DFT results

Q: What does rVV10 give for BiSbTe2Cl2 [#6] (remark: without LO-TO splitting)?
A: The highest-frequency Γ mode without LO–TO splitting is 174 cm-1.

Q: What does PBEsol give for Fe5BGe2 [I4/mcm] (on the lattice of Fe5BSi2)?
A: The density of states within about 0.4 eV of the Fermi energy is 0.971 states/eV per atom, the spin polarization near E_F is -40.18 %, the polycrystalline shear modulus in the Voigt-Reuss-Hill approximation is 107.0 GPa, the E_Hill is 281.8 GPa, the C11 is 468.7 GPa and the C12 is 226.5 GPa.